In$_{2}$BiLaO$_{6}$ (Pmn2$_{1}$)
functional: r²SCAN
volume of the unit cell: 278.9 Å³
number of formula units Z: 2

TaAlO$_{4}$ (P2/c)
functional: PET-MAD-S 1.6 (machine-learned potential)
unit cell volume (12 atoms): 120.6 Å³

GaNiMg$_{2}$O$_{6}$ (R3)
functional: r²SCAN
unit cell volume (hexagonal axes, Z = 3): 286.3 Å³

LaTl$_{3}$O$_{6}$ (Ia$\bar{3}$)
functional: r²SCAN
unit cell volume (Z = 8): 1268 Å³
volume per atom: 15.85 Å³